Q: What does DFT-LDA give for CrBrI2 (space group Amm2) (remark: not the ground state; doubtful: it includes the strain energy of another functional's geometry)?
A: The total-energy difference E − E_Ama2 is -0.100 meV atom⁻¹.